First-principles data

tetragonal LiGaCl₄ (space group I4̄, #82) | r²SCAN+rVV10 | electrons per atom (filled shells, Ga 4s) 0.8 | band centre from the valence band top (filled shells, Ga 4s) -7.21 eV | electrons per atom (filled shells, Ga 4p) 1.5 | electrons per atom (filled shells, Cl 3p) 5.5 | band centre from the valence band top (filled shells, Cl 3p) -1.12 eV
rhombohedral GeSn₈C (space group R3m, #160) | PET-OMat-S (machine-learned potential) | volume 31.3 Å³/atom
orthorhombic TaV₄Ga₃ (space group Immm, #71) | r²SCAN | resistivity times mean free path along worst axis 23.9 ×10⁻¹⁶ Ω m²
WMoCr14 (space group P4/mmm) | r²SCAN | states at the Fermi level 0.15 per eV per atom